First-principles data

DyPtSi (space group Pnma)
functional: r²SCAN
intensity reflection coefficient at 450 nm: 40 %
intensity reflection coefficient at 550 nm: 45 %
intensity reflection coefficient at 633 nm: 46 %
intensity reflection coefficient at 650 nm: 46 %

Hf4Pd2In5 (space group P2/m)
functional: r²SCAN
hafnium 5d occupation number per atom: 3.0
occupied Hf 5d band centre relative to EF: -2.42 eV
palladium 4d occupation number per atom: 9.1
occupied Pd 4d band centre relative to EF: -4.31 eV
indium 5s occupation number per atom: 1.1
occupied In 5s band centre relative to EF: -6.07 eV

WMo2Se2S4 (space group P3m1)
functional: r2SCAN + SOC
remark: The undoped crystal's own electrons and holes change the coefficient by 10 μV/K or more up to 10¹⁹ per cm³ at 900 K, and the second set's often at heavier doping and lower temperature too. Those values hang on the gap, and on giving electrons and holes the same relaxation time. r2SCAN usually makes a gap too narrow. HSE06 gives these bands a gap of 1.08 eV
ratio of a-axis electrical conductivity to relaxation time at 600 K without doping: 0.0042 ×10¹⁸ per Ω m s
ratio of a-axis electrical conductivity to relaxation time at 900 K without doping: 0.090 ×10¹⁸ per Ω m s

MgAl2S4 (space group R-3m), point defect Al_i
functional: r2SCAN+rVV10 with HSE06 band edges
remark: further charges may be stable
300 K emission peak width (FWHM) for capture of a CBM electron by the +2 charge state: 0.53 eV

LaAsO4 (space group I41/a), O vacancy
functional: r2SCAN with HSE06 band edges
remark: further charges may be stable
(0/+2) charge transition level above the VBM: 2.46 eV
(0/+2) charge transition level below the CBM: 3.81 eV

Zr2TiC (space group P-6m2)
functional: GGA-PBEsol
B0: 124 GPa

Co15AuGa16 (space group Fm-3m)
functional: r²SCAN
magnetic moment: 0.01 μB/atom

CaLa2Se4 (space group Fd-3m)
functional: r2SCAN+rVV10
electric field gradient (EFG) Vzz at lanthanum nuclei: -2.26 ×10²¹ V/m²
lanthanum electric field gradient (EFG) asymmetry parameter: 0.00
modulus of the lanthanum nuclear quadrupole coupling e²Qq/h: 11.2 MHz
max. NQR freq. (La): 2.41 MHz
electric field gradient (EFG) Vzz at calcium nuclei: 0.00 ×10²¹ V/m²
electric field gradient (EFG) Vzz at selenium nuclei: 1.45 ×10²¹ V/m²

MgPd5Ag4 (space group P4/mmm)
functional: r²SCAN
mean density of states in a window of roughly ±0.2 eV centred on EF: 0.246 states/eV per atom

monoclinic HfO2 (space group P2_1/c), Ba_Hf–La_Hf center
functional: HSE06
remark: the host may rearrange around Ba_Hf–La_Hf(-1)
total spin moment for q = -1: 0 μ_B

aurihydrargyrumite (Au6Hg5)
functional: r²SCAN
B0: 94 GPa

olivine LiFePO4
functional: r2SCAN+U
Li-projected mean phonon frequency: 321 cm⁻¹
Fe-projected mean phonon frequency: 202 cm⁻¹
P-projected mean phonon frequency: 640 cm⁻¹
O-projected mean phonon frequency: 506 cm⁻¹

MgNiAl4O8 (space group R3m)
functional: r2SCAN+U
hull distance: 36 meV per atom
D_calc: 4.03 g/cm3

PbZrO3 (space group R-3)
functional: r²SCAN
formation enthalpy: -2.68 eV per atom

HfSnPtSe6 (space group R3), nanosheet, 3 layers
functional: HSE06+D3(BJ)
surface electron affinity: 4.70 eV

Cs2AgBaCl5 (space group Cmc2_1)
functional: r²SCAN
r2SCAN band gap without spin-orbit coupling: 3.55 eV

AlGa3GeAs2Se (space group Cm)
functional: MACE-MPA-0+D3(BJ) (machine-learned potential)
B0: 66 GPa

Tl2HgCl4 (space group Pbam)
functional: r2SCAN+rVV10 shifted to the HSE06 gap
E_onset (direct absorption, α = 1/μm): 3.92 eV
calculated onset energy in excess of the band gap Eg: 0.56 eV
E_onset (direct absorption, α = 10/μm): 4.30 eV
absorption coefficient at 589 nm from direct transitions: 0.00 per μm
ideal solar cell efficiency for a 0.5 μm thick absorber with direct absorption only: 0.1 %

Rb2KGdCl6 (space group Fm-3m)
functional: r2SCAN+rVV10
DOS effective mass md* of the conduction band: 23 m0
electron effective density of states (Nc) at 300 K: 2.8e+21 per cm³
energy distance to the next-lowest conduction band with the same spin orientation: 0.06 eV
energy distance to the bottom of the conduction band of opposite spin: 0.81 eV
hole effective mass: 3.0 m0
hole density-of-states effective mass: 10 m0

Pd3Ag2Se2 (space group C2/m)
functional: r²SCAN
Drude plasma energy ħΩ_p: 3.13 eV
root-mean-square Fermi velocity: 4.14 ×10⁵ m/s
electrical resistivity times electron MFP: 22.4 ×10⁻¹⁶ Ω m²
ħω_p,min: 2.42 eV
max. plasma freq.: 3.57 eV
figure of merit ρλ along the optimal transport axis: 17.4 ×10⁻¹⁶ Ω m²

Ag2CdSnSe2S2 (space group Fmm2), point defect F_S
functional: DD-RSH-CAM
(−1/+1) charge transition level above the VBM: 1.09 eV
(−1/+1) charge transition level below the CBM: 0.12 eV

RbLaGeSe4 (space group P2_1)
functional: r2SCAN+rVV10
DOS effective mass md* of the conduction band: 1.2 m0
electron effective density of states (Nc) at 300 K: 3.3e+19 per cm³
splitting between the lowest and second-lowest conduction bands: 0.23 eV
hole effective mass: 0.67 m0
hole density-of-states effective mass: 1.7 m0
Nv at 300 K: 5.4e+19 per cm³

Ca6Pd5In (space group Immm)
functional: r²SCAN
ε″ (interband, 0.5 eV): 62
ε″ (interband, 0.75 eV): 54
ε″ (interband, 1 eV): 38
ε″ (interband, 1.25 eV): 24
ε″ (interband, 1.5 eV): 16
ε″ (interband, 2 eV): 7.4

Li8SnPbO8 (space group Amm2)
functional: mBJ
calculated min. direct gap: 3.492 eV